DFT results

tetragonal TaNbRu₄Pt₂ (I4/mmm) was studied in SevenNet-l3i5 (machine-learned potential), where its unit cell volume equals 244.1 Å³, its number of formula units Z equals 2 and its volume per atom equals 15.26 Å³.
Within PET-MAD-S 1.6 (machine-learned potential), monoclinic Ru₂Rh (C2/c) is found to have a unit cell volume (Z = 4) of 162.9 Å³.
Within r²SCAN+rVV10, KBaCu2Sb2 (P21/c) is found to have a unit cell volume of 1376 Å³ and a number of formula units Z of 8.
rhombohedral Pb₂SnHgTe₄ (R3̄m) was studied in DFT-r2SCAN, where its unit cell volume (hexagonal axes) equals 781.6 Å³ and its number of atoms in the cell equals 24.